Calculated properties

According to optPBE-vdW, rhombohedral BaRuF6 [R-3m] has a lowest optical phonon at the zone centre (negative if imaginary) of -38.51 cm⁻¹. According to r2SCAN+rVV10, tetragonal Cs2TeCl4F2 [I4/mmm] has an energy above hull of 66 meV/atom, a cohesive energy of 3.16 eV/atom, a density of 3.66 g/cm³ and a formation energy with spin-orbit coupling of -1.920 eV/atom.